Computed values

PET-MAD-S 1.6 (machine-learned potential) run on Hf2 Ir1 Si2 in #127 (remark: without LO-TO splitting) finished: highest zone-center phonon frequency = 439 cm⁻¹
PET-MAD, harmonic, on a structure that the potential relaxed and DFT didn't run on spinel ZnCo2O4 (remark: without LO-TO splitting) finished: highest zone-center phonon frequency = 697 cm⁻¹ [experiment: ZnCo2O4 (spinel, Fd-3m): highest zone-centre phonon 686.31 cm⁻¹ (A1g, highest Raman mode, cation-disordered electrodeposited film, Raman spectroscopy)]
DFT-PBEsol run on Ca2 O6 Ti1 W1 in #12 (remark: without LO-TO splitting) finished: highest zone-center phonon frequency = 765 cm⁻¹
SevenNet-0 (machine-learned potential) run on Au1 V2 in #12 (remark: without LO-TO splitting) finished: highest zone-center phonon frequency = 299 cm⁻¹
DFT-r2SCAN run on Cu2 O4 Y1 in #88 (remark: without LO-TO splitting) finished: highest zone-center phonon frequency = 643 cm⁻¹
SevenNet-0 (machine-learned potential) run on Cu1 Hg1 Na1 Se4 Sn1 in #82, under biaxial strain of -2.4% in the (110) plane (remark: without LO-TO splitting) finished: highest zone-center phonon frequency = 202 cm⁻¹
DFT-HSE06 run on Y3Zn2Si in P4/mmm (remark: without LO-TO splitting) finished: highest zone-center phonon frequency = 253 cm⁻¹
DFT-PBEsol run on Ca1 Si1 Sn1 Zn2 in #119 (remark: without LO-TO splitting) finished: highest zone-center phonon frequency = 254 cm⁻¹